First-principles data

According to DFT (r2SCAN), CrCoAs2 in Pmn21, no. 31 has a 4p-projected electron count per As site in the occupied bands of 3.7 and a mean energy of the filled arsenic 4p states measured from the Fermi level of -3.84 eV.
According to DFT (r2SCAN), ZrPd5Au2 in Pbam, no. 55 has an EFG tensor eigenvalue Vzz for Zr of 3.95 ×10²¹ V/m², an EFG asymmetry parameter η at the Zr site of 0.43, an abs(CQ) for Zr of 16.8 MHz and a highest Zr NQR frequency of 4.87 MHz.
At the r2SCAN+U+rVV10 level, Ti3PoCl7 in P3m1 shows a Curie temperature of 17 K, a magnetic ordering temperature in the mean-field approximation of 39 K, a Curie–Weiss temperature of 39 K, a magnon bandwidth of 32 meV, a magnon stiffness of 29 meV Å² and an exchange stiffness constant of 0.12 pJ/m.
At the DFT (r2SCAN) level, CuMg14AlO16 in P4/mmm, no. 123 shows a 298 K rms displacement ⟨u_c²⟩^(1/2) of copper atoms of 0.087 angstrom, an rms thermal displacement of Cu atoms normal to the c axis at 298 K of 0.106 angstrom, a 298 K rms displacement ⟨u_c²⟩^(1/2) of magnesium atoms of 0.064 angstrom, an rms thermal displacement of Mg atoms normal to the c axis at 298 K of 0.067 angstrom, a 298 K rms displacement ⟨u_c²⟩^(1/2) of aluminum atoms of 0.092 angstrom and an rms thermal displacement of Al atoms normal to the c axis at 298 K of 0.057 angstrom.
At the DFT (PBEsol) level, V8CrW3 in C2/m shows a volume per atom of 13.5 Å3/atom.
At the r2SCAN+U level, Na2NiRhO4 in P2/m shows a magnetization M of 0.12 μB/atom.
At the LDA (VWN) level, InCuSn in F-43m, no. 216 shows a density of states within about 0.2 eV of the Fermi energy of 0.376 states/eV per atom and a Fermi-surface average of vF of 11.69 10⁵ m/s.
At the r2SCAN+rVV10 level, TiN(001) on Si-ended La2SiO5(010) (X1 oxyorthosilicate structure) shows a separation between the metal and substrate slabs of 1.95 angstrom.
According to HSE06 with spin–orbit coupling, holes in CaAlO(BO3) in Ccc2 (remark: The holes are so heavy that they may hop rather than move in bands, which the calculation assumes) has a Seebeck coefficient (1e+18 cm⁻³ doping, 300 K) of 748 μV K⁻¹, a Seebeck coefficient (1e+19 cm⁻³ doping, 300 K) of 550 μV K⁻¹, a Seebeck coefficient (1e+20 cm⁻³ doping, 300 K) of 352 μV K⁻¹ and a Seebeck coefficient (1e+21 cm⁻³ doping, 300 K) of 157 μV K⁻¹.
At the r2SCAN+rVV10 level, the (110) surface of Cd2Sn2Sb3P in C2 (ending in Cd over P) shows a WF of 4.90 eV.
At the DFT (r2SCAN) level, the AgCu2Al (100) surface in Pmmn, no. 59 (12.9 Å film) shows a WF of 4.82 eV.
According to r2SCAN+rVV10 shifted to the HSE06 gap, Cs2Li2CeS4 in C2/m has a refractive index in the long-wavelength limit of 2.16, an ε_inf of 4.67, an index of refraction at 589 nm of 2.33, an optical anisotropy Δn in the long-wavelength limit of 0.138, an optical birefringence at 589 nm of 0.219 and an optical absorption edge at 1 μm⁻¹ (direct transitions only) of 2.50 eV.
At the PET-OMat-S (machine-learned potential) level, SrGe2S3 in P-3m1, no. 164 shows a wavenumber of the lowest-lying optical phonon at the Brillouin zone centre (negative if imaginary) of -82.34 1/cm.
At the r2SCAN+rVV10 level, Rb4CdCl6 in R-3c, no. 167 shows a m*_DOS (electrons) of 0.50 m_0, a CB effective density of states at 300 K of 8.9e+18 cm^-3, an energy separation to the next conduction band of 0.74 eV, a mh* of 8.2 m_0, a hole DOS effective mass of 13 m_0 and an effective density of states in the valence band at 300 K of 1.2e+21 cm^-3.
According to r2SCAN+rVV10 with HSE06 band edges, a tetragonal BaTiO3 (100)/hexagonal CdS (10-10) stack has a VBO (BaTiO3 − CdS) of -1.44 eV and a CBO (BaTiO3 − CdS) of -0.35 eV.
At the r2SCAN+rVV10 with HSE06 band edges level, a fluorine substitutional on tellurium (F_Te) in BaAl2Te4 in P4/nbm, no. 125 shows a zero-phonon transition energy for hole capture by the q = 0 defect of 1.80 eV, a relaxation energy E_rel (hole capture, initial charge 0) of 0.97 eV, a mean phonon energy Eph for capture of a hole by the 0 charge state of 19 meV, a Huang–Rhys factor S (lower bound, hole capture, q = 0) of 51.4, a classical hole capture barrier from the configuration coordinate diagram (initial charge 0) of 0.18 eV and a photoluminescence peak energy for radiative recombination of a valence-band hole with the defect in charge state 0 of 0.84 eV.
According to HSE06 with spin–orbit coupling, the InGaP (50% In)/In0.1875Al0.25Ga0.5625As0.25P0.75 interface, (001) orientation, at the in-plane lattice constant of GaAs has a CBO (In0.1875Al0.25Ga0.5625As0.25P0.75 − In0.5Ga0.5P) of 0.0372 eV, a VBO (In0.5Ga0.5P − In0.1875Al0.25Ga0.5625As0.25P0.75) of -0.0617 eV, a calculated band gap of In0.5Ga0.5P of 1.94 eV and a calculated band gap of In0.1875Al0.25Ga0.5625As0.25P0.75 of 1.92 eV.
At the r2SCAN+rVV10 level, a hexagonal WS2 (0001)/cubic K2Pt (111) junction shows an ideal work of separation of 0.349 J m-2, a d_min (film–substrate) of 3.29 angstrom and a potential step due to the interface dipole of 1.48 eV.
At the r2SCAN+rVV10 level, C4H12F6N10Si in P-1, no. 2 shows a C44 of 19.6 GPa, a C55 of 17.3 GPa, a C66 of 14.5 GPa, a C14 of 16.6 GPa, a C15 of -8.0 GPa and a C16 of -5.2 GPa.
According to DFT (r2SCAN), Pd2SnTe in P-6m2, no. 187 has a lightness in the CIE L*a*b* color space of 81, an a* (CIELAB colour) of 2, a color parameter b* of 5 and a CIELAB chroma C* of 5.
At the DFT (r2SCAN) level, the (001) surface plane of baryte (BaSO4) (O termination above O and Ba) shows a shift of the outer O atoms toward the vacuum, relative to the slab midplane of -0.04 angstrom.
At the r2SCAN+rVV10 with HSE06 band edges level, cubic ScS (100) on a cubic GaSb (100) substrate, lattice match 2 (remark: this method failed a lab check: a barrier's change between two metals on one substrate) shows a Schottky barrier Φn of 0.521 eV and a Schottky barrier Φp of 0.0936 eV.
At the PET-OMat-S (machine-learned potential) level, ordered ZnSe0.125Te0.875 in Pmm2, no. 25 (+3.6% shear strain between [100] and [001]) shows an E_strain of 3.373 meV/atom and a tangential stress of 1.054 GPa.
According to hybrid DFT (HSE06), a tetragonal CdZnTe2 (001) [zincblende (100)]/cubic CdSe (100) stack, lattice match 3 (remark: not checked against measurements) has a VBO (CdZnTe2 − CdSe) of 0.81 eV and a CBO (CdZnTe2 − CdSe) of 0.95 eV.